revTPSS run on CeRhAs (Pnma, #62) finished: spin moment of Ce = 0.00 μB